According to PBE, Nb6AlSiC4 [P-6m2] has a unit cell volume of 159.2 Å³, a number of atoms in the cell of 12 and a volume per atom of 13.26 Å³. At the LDA level, Sc4Te3 [R-3m] shows a cell volume V (hexagonal axes, 21 atoms) of 510.7 Å³ and a volume per atom of 24.32 Å³.